DFT results

With r2SCAN+U, we obtain for Cu$_3$Co$_2$AlO$_6$ in P$\bar{3}$m1 a net moment per formula unit of 0.00 μB.

With PBEsol, we obtain for AuCrO$_2$ in P6$_3$/mmc (remark: not the ground state) a net moment per formula unit of 3.0 μB.

Calculations on Rb$_3$Tl$_3$PuBr$_8$ in R$\bar{3}$m with r2SCAN+rVV10 yield a net moment per formula unit of 5.99 μB.

Calculations on Hf2NbAl in Cmcm with r2SCAN yield a net moment per formula unit of 0.00 μB.

Calculations on BaIn$_2$O$_4$ in Pna2$_1$ with r2SCANh yield a net moment per formula unit of 0.00 μB.

With HSE06, we obtain for BiRuO$_4$ in P1 a net moment per formula unit of 0.00 μB.

With r2SCAN, we obtain for LaAu$_3$Zn$_5$ in Cmcm a net moment per formula unit of 0.00 μB.

With r2SCAN, we obtain for Cu$_2$Te$_3$ in Pmma a net moment per formula unit of 0.00 μB.

Calculations on CrNi$_2$B$_4$ in Immm with r2SCAN yield a net moment per formula unit of 0.00 μB.

With r2SCANh, we obtain for EuIrGe$_3$ in I4mm (remark: in its own antiferromagnetic order) a net moment per formula unit of 0.00 μB.

With r2SCAN+rVV10, we obtain for In2GeI4 in Pbam a net moment per formula unit of 0.00 μB.

Calculations on Li$_2$ZrSe$_2$S in Immm with HSE06 yield a net moment per formula unit of 0.00 μB.

Calculations on Rb2Co2NiS4 in Fmmm with HSE06 (remark: other calculations of this phase find no net moment) yield a net moment per formula unit of 2.00 μB.

Calculations on AgRu$_3$Si$_2$ in P6/mmm with PW91 (remark: another spin order may be lower) yield a net moment per formula unit of 2.07 μB.

Calculations on NiCo$_4$ in I4/mmm with r2SCAN (remark: another spin order may be lower) yield a net moment per formula unit of 8.09 μB.

Calculations on Au$_7$Hg in Fm$\bar{3}$m with PBEsol yield a net moment per formula unit of 0.00 μB.

Calculations on Li$_2$ZnSnS$_4$ in Pc with HSE06 yield a net moment per formula unit of 0.00 μB.

Calculations on double perovskite Ca$_2$LuSbO$_6$ with PBE yield a net moment per formula unit of 0.00 μB.

Calculations on ZrVSe$_4$ in C2/m with r2SCAN yield a net moment per formula unit of 1.12 μB.

With r2SCAN, we obtain for Ce$_2$Gd$_4$NiO$_{12}$ in P$\bar{1}$ a net moment per formula unit of 0.00 μB.

Calculations on CoAl$_3$ in P$\bar{6}$m2 with r2SCAN (remark: another spin order may be lower) yield a net moment per formula unit of 0.64 μB.

With r2SCAN+rVV10, we obtain for TiSiSe4 in Cmcm a net moment per formula unit of 0.00 μB.

With r2SCAN, we obtain for Nb$_3$WCo$_2$ in P4/mmm (remark: another spin order may be lower) a net moment per formula unit of 3.31 μB.

Calculations on DyCuAs2 in P4/nmm with BEEF-vdW (remark: other calculations of this phase find no net moment) yield a net moment per formula unit of 4.71 μB.